With HSE06+D3, we obtain for BeTe (beryllium telluride) [No. 216] a calculated band gap of 2.53 eV. When it is measured, the band gap is 2.8 eV (zinc blende, 300 K, indirect, optical reflection).